Computed values

compound & space group & case & theory & result & experiment \\
\hline
PbZn$_{15}$Be$_{16}$Se$_{32}$ & I$\bar{4}$ & - & B3LYP & atomic volume 21.0 Å3/atom & - \\
(111)-oriented CsCl-type LaIn surface & - & a half layer of In termination above La & r2SCAN & isotropic surface stress f (tensile positive) 1.1 N/m & - \\
Mn$_{5}$SiB$_{2}$ & I4/mcm & neutral silicon vacancy, Si-rich growth conditions & r2SCAN & defect formation energy (no ionic relaxation) 3.11 eV & - \\
fluorite-type LuH$_{2}$ & - & - & HSE06+D3 & Θ$_{D}$ 407 K & Debye temperature 361 K \\